First-principles data

formula, theory, density [g/cm³], observed
orthorhombic PrCoO3, r2SCAN meta-GGA, 7.56, "density = 7.575 g/cm³ (perovskite, from unit-cell volume)"